Calculated properties

V5RhGe2 (P-4m2) | DFT (r2SCAN) | CIELAB lightness L* 83 | CIE 1976 a* coordinate 0.00 | b* 3 | CIELAB chroma 3
Cu2RhBa (R3m) | DFT (r2SCAN) | CIELAB lightness L* 77 | CIE 1976 a* coordinate -2 | b* 1 | CIELAB chroma 2
Sr2FeTcO6 (I4/m) | r2SCAN+U | CIELAB lightness L* 45 | CIE 1976 a* coordinate 1 | b* -9 | CIELAB chroma 9
Ta2RhPt (Cmmm) | DFT (r2SCAN) | CIELAB lightness L* 82 | CIE 1976 a* coordinate -3 | b* 2 | CIELAB chroma 4